First-principles data

The Cl(F) defect in triclinic Ba(PF6)F (#2) (site 2i at 0.28 0.59 0.59) was studied in r2SCAN with HSE06 band edges (remark: further charges may be stable), where its emission width at 300 K (electron capture at charge +1) equals 0.90 eV.
Within N12, the Ir(Co) defect (site 2 of 3) in tetragonal Mn3Co4Pt (#115) (1 in 16) (remark: doubtful: it includes the strain energy of another functional's geometry) is found to have a substitution energy of -0.1 eV.
DyCoSn2 (P-1) was studied in r²SCAN, where its density equals 8.69 g/cm³.
orthorhombic PdF4 (010) on top of orthorhombic Si2N2O (110) was studied in r2SCAN+rVV10, where its shortest distance across equals 1.64 Å.
rhombohedral Ca5Y3S8 (#166) was studied in r2SCAN+rVV10, where its shear modulus equals 51.5 GPa and its Young's modulus equals 126 GPa.
Within PET-MAD-S 1.6 (machine-learned potential), Cs2CaMgBi2 (P-4m2) is found to have a lowest optical phonon at the zone centre (negative if imaginary) of 44.44 cm⁻¹, a mean lattice thermal conductivity at 300 K of 1.619 W/(m K), a lattice thermal conductivity across the c axis at 300 K of 1.954 W/(m K), a lattice thermal conductivity along the c axis at 300 K of 0.949 W/(m K) and a mean lattice thermal conductivity at 300 K with a single isotope of each element of 1.629 W/(m K).
Within PBEsol, a (001) slab of La2SnO (about 9 Å thick (on the ordered crystal's own axes), with Pr for the outermost La) is found to have a density of states within about 0.2 eV of the Fermi level of 1.923 states/eV per atom, a spin polarisation near the Fermi level of 86.32 % and a largest spin moment on one atom of 1.951 μB.
Within r²SCAN, rhombohedral Bi2MnGeS6 (#146) is found to have a calculated band gap of 0.6 eV.
cubic Rb2Zn3Sn2Sb6 (#217) (temperature: 600, bands: hse06, carriers: holes, doping: 19) was studied in phonons at Γ and the response to a field (r2SCAN), where its static permittivity, as AMSET was given it equals 24.4 and its polar phonon's effective energy equals 12 meV.
Within r²SCAN, beta-elemental tantalum (#136) is found to have a mean linear thermal expansion (1000 K) of 5.5 ppm/K and a mean linear thermal expansion (1300 K) of 5.5 ppm/K.
Within r²SCAN, monoclinic Ti8IrSi2 (#12) is found to have a states at the Fermi level of 0.95 per eV per atom.
monoclinic Y5GaSe5 (#12) was studied in r2SCAN+rVV10, where its band centre from the Fermi level (filled shells, Se 4p) equals -3.63 eV.
orthorhombic ordered In0.25Al0.75P0.25Sb0.75 (#25) was studied in r²SCAN, where its volume equals 28 Å³ per atom.
Within r²SCAN, monoclinic Sc6SiTe5 (#12) is found to have a states at the Fermi level of 0.62 per eV per atom.
Within r2SCAN with HSE06 band edges, LaZn on 4H-SiC(000-1) (remark: this method failed its lab check) is found to have an electron barrier of 2.06 eV and a hole barrier of 1.08 eV.
Within r²SCAN, monoclinic nickel(II) pyrovanadate (#14) is found to have a magnetic moment of 0.0 μB per atom.